compound; space group; system; functional; acceptor transition level of the defect above the valence band maximum (HSE06) [eV]; deepest defect energy level above the VBM or below the CBM, whichever is closer (DFT-HSE06) [eV]
Mg8ZnN6; #193; Li at the Zn position (LiZn); the study of a defect in HSE06 (with r²SCAN's lattice and size correction); 0.57; 0.57
I-Cu2MoS4; #121; Nb at the Mo position (NbMo); the study of a defect in HSE06 (with r²SCAN+rVV10's lattice and size correction); 0.41; 0.41